Calculated properties

We ran r2SCAN+rVV10 on Lu(0001) [P63/mmc] on top of MgO(100) [Fm-3m] and found that its shortest distance across is 2.28 Å and its interface dipole is 2.34 eV. We ran r²SCAN on K6Cd2O5 in No. 8 and found that its electron density of states mass is 0.52 m_e, its effective density of conduction states at 300 K is 9.3e+18 per cm³, its distance to the next conduction band is 1.49 eV, its hole mass is 22 m_e, its hole density of states mass is 18 m_e and its effective density of valence states at 300 K is 1.9e+21 per cm³. When Rb4K2SbAs in No. 187 is calculated with r2SCAN+rVV10, the electron mass (in the ab plane) is 0.19 m_e and the electron mass (along c) is 0.14 m_e. When ScSbSe3 in No. 11 (at 300 K) is calculated with r2SCAN+rVV10, the median speed (heat carriers along the best direction) is 1.6 km/s and the median lifetime (heat carriers along the best direction) is 16 ps. When HfNI (hafnium nitride iodide) in No. 129 is calculated with r2SCAN+D3(BJ), the volume is 21.8 Å³ per atom. When Sc4Sb2TeSe in No. 10 is calculated with r²SCAN, the electrons per atom (filled shells, Te 5s) is 1.7, the band centre from the Fermi level (filled shells, Te 5s) is -12.89 eV, the electrons per atom (filled shells, Te 5p) is 4.7, the band centre from the Fermi level (filled shells, Te 5p) is -4.51 eV, the electrons per atom (filled shells, Se 4p) is 4.8 and the band centre from the Fermi level (filled shells, Se 4p) is -4.88 eV. We ran r²SCAN on ZrSi2O6 (100) in No. 15 and found that its surface energy is 1.04 J/m². When HfAlB4 in No. 191 (1 + 1 superlattice) is calculated with LDA, the density of states within about 0.4 eV of the Fermi level is 0.188 states/eV per atom. When YAlF6 in No. 148 is calculated with r²SCAN, the density is 3.26 g/cm³, the energy above competing phases is 42 meV/atom and the cohesive energy is 5.76 eV/atom. When Y5In2Ge in No. 140 is calculated with r²SCAN, the plasma frequency is 1.62 eV, the rms Fermi velocity is 1.94 ×10⁵ m/s, the resistivity times mean free path is 41.3 ×10⁻¹⁶ Ω m², the lowest plasma frequency is 1.61 eV, the highest plasma frequency is 1.62 eV and the resistivity times mean free path along best axis is 40.4 ×10⁻¹⁶ Ω m². We ran r²SCAN on Sr2ZnSnO5 in No. 36 and found that its strongest infrared line is 341 cm-1, its strongest infrared line's intensity is 837 km/mol, its total infrared intensity is 5336 km/mol and its highest polar longitudinal frequency is 606 cm-1. When Pb5SSe2Te2 (010) in No. 12 (6.6 Å film) is calculated with r²SCAN, the surface ionization energy is 4.38 eV. When TiSe3 (titanium triselenide) in No. 11 (at 300 K) is calculated with r2SCAN+rVV10, the lattice thermal conductivity (a) is 2.9 W/(m K), the lattice thermal conductivity (b) is 6.8 W/(m K) and the lattice thermal conductivity (c) is 0.78 W/(m K). When Nb2Pt3S8 in Pbam is calculated with r2SCAN + SOC, the valence spin splitting is 0.00 meV, the valence spin splitting coefficient α is 0.00 eV Å, the conduction spin splitting is 0.00 meV and the conduction spin splitting coefficient α is 0.00 eV Å. When the Cl_Te-v_Cd associate in sphalerite-type cadmium(II) telluride is calculated with HSE06, the metastable transition level above valence band (+1/0) is 0.44 eV, the metastable transition level below conduction band (+1/0) is 1.07 eV, the metastable transition level above valence band (0/-1) is 0.20 eV and the metastable transition level below conduction band (0/-1) is 1.31 eV. When BaCuCrF7 in Cc is calculated with r2SCAN+U, the electron mass (along c) is 5.4 m_e.